DFT results

Compound, Symmetry, System, Method, Result, experiment
Li2GeO3, Cmc21, -, "HSE06, of the electrons alone, at long wavelengths", Δn 0.031; optical refractive index 1.660, "refractive index = 1.73 (orthorhombic, at 589 nm, single value)"
W3OsB2, Fmm2, -, DFT (r2SCAN), formation energy from the elements -0.20 eV per atom, -
Ni2CuB, Cmcm, -, DFT (r2SCAN), theoretical band-gap energy 0.00 eV, -
Cr₂Te₄O₁₁, P2₁/c, -, r2SCAN+U, density 5.10 g/cm^3; energy relative to competing phases -3 meV per atom, -
Li₂Ba₃Au₄, I4/mmm, -, DFT (r2SCAN), magnetization M 0.00 μB per atom, -
RaPoO₃, Imma, -, r2SCAN+rVV10, magnetization M 0.00 μB per atom, -
Ca₃BN₃, P4/mmm, ε_biax = -3.6% in the (001) plane, DFT (PBEsol), bulk modulus K 108 GPa, -
RbCd(CO₃)F, P-6m2, -, "r2SCAN, static, by perturbation theory", maximum co-polarised NLO coefficient d in the static limit 4.98 pm/V; powder average of the second-order non-linear coefficient d at zero frequency 3.44 pm/V, -